Computed values

When mobile electrons in AgSSeY [P2₁] is calculated with HSE06+SOC, the maximum PF/τ at 300 K is 10 ×10¹⁰ W/(m K² s), the maximum PF/τ at 600 K is 37 ×10¹⁰ W/(m K² s) and the maximum PF/τ at 900 K is 68 ×10¹⁰ W/(m K² s).